DFT results

At the PBEsol level, SrGe5Te6 (C2/m) shows a lowest Γ-point phonon frequency excluding acoustic modes (imaginary reported as negative) of -69.35 cm⁻¹.
At the r2SCAN level, the mercury zinc sulfide HgZnS2 (Cm) shows a frequency ω of the strongest infrared-active mode of 233 cm⁻¹, an integrated intensity of the strongest infrared absorption band of 398 km/mol, an infrared intensity sum of 1327 km/mol and a max. polar LO freq. of 328 cm⁻¹.
At the r2SCAN level, WFe7Al18Si4 (R3) shows a largest atom-resolved magnetic moment of 1.48 Bohr magnetons, a saturation magnetization of 0.00 T and a magnitude of the spin polarization at the Fermi level of 96 %.
According to HSE06, InAlBSb3 (P3m1) (remark: without LO-TO splitting) has a highest-frequency Γ mode without LO–TO splitting of 551 cm⁻¹.
According to r2SCAN, HgSb2Se2Cl2 (C2/m) (ε_biax = +1.6% in the (001) plane) has a calculated energy gap of 1.1 eV.
According to HSE06 with spin–orbit coupling, electron transport in barium bismuth oxide Ba3Bi2O6 (P-1) has a S (600 K, doping 1e+18 cm⁻³) of -710 μV K⁻¹, a S (600 K, doping 1e+19 cm⁻³) of -511 μV K⁻¹, a S (600 K, doping 1e+20 cm⁻³) of -313 μV K⁻¹ and a S (600 K, doping 1e+21 cm⁻³) of -114 μV K⁻¹.
At the r2SCAN+rVV10 level, a self-localized hole in C16H10Cl4O6Zn (P-1) shows a stabilisation energy of the self-trapped state of 0.21 eV, a level energy relative to the VBM (E − E_VBM) of 0.52 eV, a lattice distortion energy of 0.31 eV and a hopping activation energy E_a of 0.21 eV.
At the r2SCAN level, CsZr2(PO4)3 (CsZP) (R-3c) shows a magnitude of C_Q(Zr) of 13.7 MHz, a max. NQR freq. (Zr) of 4.11 MHz, an EFG tensor eigenvalue V_zz for P of -0.78 ×10²¹ V/m² and a phosphorus electric field gradient (EFG) asymmetry parameter of 0.62.